First-principles data

Within PET-OMat-S (machine-learned potential), wurtzite beryllium telluride in P63mc is found to have a unit-cell volume of 90.95 Å³ and a number of atoms in the cell of 4.